| Formula | Symmetry | Theory | Computed smallest direct gap [eV] |
|---|---|---|---|
| Sn2Cs2O3 | I213, #199 | HSE | 2.15 |
| Na3BN2 | P42/mnm, #136 | HSE | 2.97 |
| ScSeI | Pmmn, #59 | HSE | 2.21 |
| Ga2BeS4 | I-4, #82 | HSE | 3.88 |
| HgBiNaF6 | P3, #143 | HSE | 5.34 |
| KTlO2 | R-3m | HSE | 2.27 |
| Ba2Mn3As4 | Cmmm | HSE | 0.37 |
| SnMg4CaSb2 | R-3m, #166 | HSE | 1.61 |